When Cs2LiInSb2 (Ibam, orthorhombic) is calculated with DFT-PBE, the cell volume (24 atoms) is 916.8 Å³. We ran DFT-r2SCAN on Rb4CdV5O15Cl (P4, tetragonal) and found that its cell volume (Z = 1) is 465.9 Å³. We ran DFT-HSE06 on thenardite-type cadmium orthosilicate and found that its cell volume is 706.2 Å³ and its number of atoms in the cell is 56. We ran PET-MAD-S 1.6 (machine-learned potential) on WMoSb2 (P-6m2, hexagonal) and found that its cell volume is 78.82 Å³ and its number of formula units Z is 1. We ran MACE-MPA-0 (machine-learned potential) on Cu2HgSnSeTe3 (Cm, monoclinic) and found that its cell volume is 477.5 Å³ and its number of atoms in the cell is 16. When ScGe2TaO6 (Fm-3m) is calculated with PW91, the cell volume is 520.7 Å³, the number of formula units Z is 4 and the volume per atom is 13.02 Å³. When Mo6SiAs (Pm-3, cubic) is calculated with DFT-PBEsol, the cell volume (8 atoms) is 116.5 Å³. When La2YCu9 (R-3m, rhombohedral) is calculated with DFT-r2SCAN, the cell volume (hexagonal axes) is 587.9 Å³, the number of formula units Z is 3 and the volume per atom is 16.33 Å³. We ran r2SCAN+rVV10 on Y2ZnO2Cl4 (P-4m2, tetragonal) and found that its cell volume is 178.2 Å³ and its number of atoms in the cell is 9. When MgYZnGa (F-43m, cubic) is calculated with DFT-PBEsol, the cell volume (16 atoms) is 311.8 Å³ and the volume per atom is 19.49 Å³. We ran r2SCAN+D4 on C7H8S (P2_1, monoclinic) and found that its cell volume (32 atoms) is 331.3 Å³. When Ge2Si5C5 (Cm) is calculated with GFN1-xTB (tight binding), the cell volume is 390.6 Å³ and the number of atoms in the cell is 24. When 1T-manganese ditelluride (P-3m1, trigonal) is calculated with vdW-DF-cx, the cell volume is 76.33 Å³ and the number of atoms in the cell is 3. When ZrV3Ni8Ga4 (Pm-3m, cubic) is calculated with PET-OMat-S (machine-learned potential), the cell volume (Z = 1) is 202.4 Å³. When Sr5O4 (I4/mmm, tetragonal) is calculated with DFT-r2SCAN, the cell volume (Z = 2) is 411.8 Å³. We ran optB88-vdW on TaTiSi (I4/mmm, tetragonal) and found that its cell volume (12 atoms) is 188.9 Å³. When CsCl-type VRu is calculated with DFT (LDA), the cell volume is 25.72 Å³ and the number of atoms in the cell is 2. We ran PET-MAD-S 1.6 (machine-learned potential) on ZnCdI4 (P222_1, orthorhombic) and found that its cell volume is 486.7 Å³, its number of formula units Z is 2 and its volume per atom is 40.56 Å³. When AuCuIn4 (I422, tetragonal) is calculated with PET-MAD-S 1.6 (machine-learned potential), the cell volume is 251.1 Å³, the number of formula units Z is 2 and the volume per atom is 20.92 Å³. When orthorhombic-II zirconium(IV) oxide is calculated with MACE-MPA-0 (machine-learned potential), the cell volume is 127.0 Å³ and the number of atoms in the cell is 12. We ran DFT-r2SCAN on Li2BeSiO4 (Pc) and found that its cell volume is 140.5 Å³ and its number of atoms in the cell is 16. We ran DFT-PBEsol on B2AsP (R3m, rhombohedral) and found that its cell volume (hexagonal axes, Z = 6) is 302.2 Å³. We ran PET-OMat-S (machine-learned potential) on SiGeN2O (P1, triclinic) and found that its cell volume is 125.6 Å³ and its number of formula units Z is 2. We ran DFT-PBEsol on Ti2IrSi2 (Immm, orthorhombic) and found that its cell volume is 145.4 Å³ and its number of formula units Z is 2.